Calculated properties

According to DFT (r2SCAN), Ta2GaSb3 (space group P-4m2) has a reflectance (450 nm) of 49 %, a reflectance (550 nm) of 47 %, a reflectance (633 nm) of 47 % and a reflectance (650 nm) of 47 %.

At the hybrid DFT (HSE06) level, Zn2Ta2O7 (space group C2/m) shows an electronic permittivity of 3.60, a refractive index of 1.90, a birefringence of 0.040, a reflectance below the gap of 0.096 and an electronic polarisability of 16.4 Å³ per formula unit.

At the DFT-PBEsol level, Mg7Se5Te2 (space group R3m) (+2% uniaxial strain along [11-20]) shows an electron effective mass of 0.18 m_e.

According to r2SCAN+rVV10, Bi2Ba6AsP (space group P21/c) has an energy above hull of 13 meV/atom, a cohesive energy of 3.74 eV/atom, a density of 5.10 g/cm³ and a formation energy with spin-orbit coupling of -1.230 eV/atom.

According to hybrid DFT (HSE06), CdVPd2 (space group P4/mmm) has a lowest optical phonon at the zone centre (negative if imaginary) of 95.23 cm⁻¹.

According to DFT (r2SCAN), Ca2Pb (dicalcium plumbide) (space group Pnma) has an electron density of states mass of 0.49 m_e, an effective density of conduction states at 300 K of 8.5e+18 per cm³, a distance to the next conduction band of 0.00 eV, a hole mass of 0.25 m_e, a hole density of states mass of 0.48 m_e and an effective density of valence states at 300 K of 8.5e+18 per cm³.

According to r2SCAN+SOC, the (100) surface of Ta4Al5 (space group I4/mmm) (8.8 Å film) has a work function of 3.95 eV.

At the DFT (r2SCAN) level, Sr3P3O10Cl (space group Pnma) shows an energy above hull of 1 meV/atom, a cohesive energy of 5.59 eV/atom and a density of 3.66 g/cm³.

According to HSE06 with spin–orbit coupling, positive charge carriers (holes) in SnHfSrBaO6 (space group F-43m) has a Seebeck coefficient at 300 K (doping 1e+18 per cm³) of 729 μV/K, a Seebeck coefficient at 300 K (doping 1e+19 per cm³) of 531 μV/K, a Seebeck coefficient at 300 K (doping 1e+20 per cm³) of 335 μV/K and a Seebeck coefficient at 300 K (doping 1e+21 per cm³) of 152 μV/K.

Experimentally, As2S3 (phase not stated) at ambient pressure has a smallest direct gap of 2.9 eV (single crystal, 10 K, strong direct-transition edge, optical absorption). According to DFT (r2SCAN), anorpiment (arsenic trisulfide) (at a pressure of 2 GPa) has a calculated smallest direct gap of 2.054 eV.

According to DFT (r2SCAN), Be2NaCs3F8 (space group P-3m1) has a mean Bader charge (Cs) of 0.92 e, a mean Bader charge (Na) of 0.91 e, a mean Bader charge (Be) of 1.78 e and a mean Bader charge (F) of -0.90 e.

At the r2SCAN+U+rVV10 level, Rb2NaCrCl6 (space group Fm-3m) shows a distance to the next valence band of its spin of 0.00 eV.

At the DFT (r2SCAN) level, Ac4BiTe3 (space group I4/mmm) shows a shear modulus of 25 GPa and a Young's modulus of 64 GPa.

When Zr2Si (tetragonal, I4/mcm) is measured, the formation enthalpy is -208.5 kJ/mol, or -0.7203 eV/atom. At the DFT (r2SCAN) level, Zr2Si (dizirconium silicide) (space group I4/mmm) shows a formation energy of -0.73 eV/atom.

According to r2SCAN+rVV10, HgLiRb2Br5 (space group Cmc21) has a volume of 31.9 Å³/atom.

At the r2SCAN+DMFT at 600 K with a fixed double counting level, CrZr2Ge2 (space group P4/mbm) (double counting: fixed, bands: r2scan, kelvin: 600) shows a magnetic ions' share of the states at the poorer edge of the gap by DMFT, taken as 0 if there is no gap or a wide band sets it of 0.00 %.